Simulation summary

compound; symmetry; case; method; (0/+1) defect level above the top of the valence band [eV]; (0/+1) defect level below the bottom of the conduction band [eV]; (-3/0) defect level above the top of the valence band [eV]; (-3/0) defect level below the bottom of the conduction band [eV]
Y3CuGeS7; P63; Zr on Y's site; HSE06; 2.00; 0.86; 2.47; 0.39